First-principles data

formula; space group; case; theory; displacement d_max of the most displaced host atom [angstrom]
VCuGa2; P4/mmm, No. 123; neutral C_i, 32-atom simulation cell; r2SCAN; 0.204
V5Al2C3; R-3m, No. 166; neutral C_i, 40-atom simulation cell; r2SCAN; 0.202
Cd5HgSSe5; R3, No. 146; neutral Cd_i, 24-atom simulation cell; r2SCAN; 2.681
Hf4Nb2C3N3; P2/m, No. 10; neutral C_i, 24-atom simulation cell; r2SCAN; 0.293